DFT results

HSE06 predicts that Sr₂Ca₂Mg₂P₂BiSb in Cm, no. 8 has a volume of the unit cell (Z = 2) of 579.8 Å³.
r2SCAN+U predicts that CrLaO₃ in Pnma, no. 62 has a volume of the unit cell of 235.8 Å³ and a number of atoms in the cell of 20.
MACE-MPA-0 (machine-learned potential) predicts that Heusler SnFeRu₂ has a volume of the unit cell of 243.1 Å³ and a number of formula units Z of 4.
r2SCAN gives AlGaO₂ in R3̄m, no. 166 a volume of the unit cell (hexagonal axes) of 123.6 Å³, a number of formula units Z of 3 and a volume per atom of 10.30 Å³.
r2SCAN predicts that Zn₁₁Dy₃ in Immm, no. 71 has a volume of the unit cell of 483.8 Å³ and a number of formula units Z of 2.
r2SCAN gives CeRbS₂ in R3̄m, no. 166 a volume of the unit cell (hexagonal axes) of 361.8 Å³ and a number of atoms in the cell of 12.
PET-OMAD-S (machine-learned potential) predicts that SnGa₂Mg₄Ba in P4/mmm, no. 123 has a volume of the unit cell of 202.0 Å³, a number of atoms in the cell of 8 and a volume per atom of 25.25 Å³.
r2SCAN gives YScAlN3 in P3m1 a volume of the unit cell (Z = 1) of 68.54 Å³.
r2SCAN-L predicts that ZnNi₄U in F4̄3m, no. 216 has a volume of the unit cell of 320.1 Å³ and a number of formula units Z of 4.
r2SCAN+U predicts that Ti₂MnGeO₆ in P3̄, no. 147 has a volume of the unit cell of 1023 Å³ and a number of atoms in the cell of 80.
MACE-MPA-0 (machine-learned potential) gives La2CrRu3P4 in P-4m2 a volume of the unit cell (Z = 1) of 171.4 Å³.
PET-MAD-S 1.6 (machine-learned potential) gives Ir₃Te₅Se in Cm, no. 8 a volume of the unit cell of 424.2 Å³, a number of formula units Z of 2 and a volume per atom of 23.57 Å³.
PBE predicts that ZnCuO₂ in Cm, no. 8 has a volume of the unit cell of 193.9 Å³ and a number of formula units Z of 4.
LDA predicts that Ti₃MoC₄ in I4/mmm, no. 139 has a volume of the unit cell (16 atoms) of 155.7 Å³ and a volume per atom of 9.729 Å³.
PET-OMat-S (machine-learned potential) predicts that AgCu8 in P-31m has a volume of the unit cell of 112.5 Å³ and a number of formula units Z of 1.
MACE-MPA-0 (machine-learned potential) gives SnTi₄C₂Se in P6̄m2, no. 187 a volume of the unit cell of 113.7 Å³ and a number of formula units Z of 1.
PET-OMat-S (machine-learned potential) gives B2 PdMg a volume of the unit cell of 32.34 Å³ and a number of formula units Z of 1.
BEEF-vdW predicts that Mn₂Ta in P6₃/mmc, no. 194 has a volume of the unit cell of 160.7 Å³ and a number of formula units Z of 4.
MACE-MPA-0 (machine-learned potential) predicts that LaAu2ZnSn in F222 has a volume of the unit cell of 458.3 Å³, a number of formula units Z of 4 and a volume per atom of 22.91 Å³.
rev-vdW-DF2 predicts that InB₅N₄As₂ in Cm, no. 8 (remark: doubtful: the cell's symmetry or starting geometry may have kept it from a lower structure) has a volume of the unit cell of 329.3 Å³ and a number of atoms in the cell of 24.
r2SCAN gives Rb₃PmB₂O₆ in P3̄m1, no. 164 a volume of the unit cell (12 atoms) of 200.6 Å³.
r2SCAN predicts that NiSi₄ in P3m1, no. 156 has a volume of the unit cell of 159.3 Å³ and a number of formula units Z of 2.
WC gives zinc-blende HgTe a volume of the unit cell of 269.5 Å³, a number of formula units Z of 4 and a volume per atom of 33.69 Å³.
r2SCAN gives LiThCuP2 in P-3m1 a volume of the unit cell of 192.7 Å³ and a number of formula units Z of 2.
PW91 predicts that wurtzite AlP in P63mc has a volume of the unit cell of 83.48 Å³, a number of atoms in the cell of 4 and a volume per atom of 20.87 Å³.
MS2 gives tetragonal SrC₂ in I4/mmm, no. 139 a volume of the unit cell (Z = 2) of 113.3 Å³.
PET-OMAD-S (machine-learned potential) gives Cr₆YGe₆ in P6/mmm, no. 191 a volume of the unit cell of 180.8 Å³ and a number of formula units Z of 1.
PBEsol predicts that SbGaO₂S in P4mm, no. 99 has a volume of the unit cell (Z = 1) of 76.60 Å³ and a volume per atom of 15.32 Å³.
EAM (force field) predicts that CuPdCo in Imm2, no. 44 has a volume of the unit cell (Z = 2) of 76.50 Å³ and a volume per atom of 12.75 Å³.
PBEsol predicts that RuAlSc₂ in P4/mmm, no. 123 has a volume of the unit cell (Z = 1) of 68.85 Å³.
r2SCAN gives KPtO(BO3) in P21/m a volume of the unit cell (Z = 2) of 179.6 Å³.
HSE06 predicts that TlInPO₅H in Pna2₁, no. 33 has a volume of the unit cell of 1040 Å³ and a number of formula units Z of 8.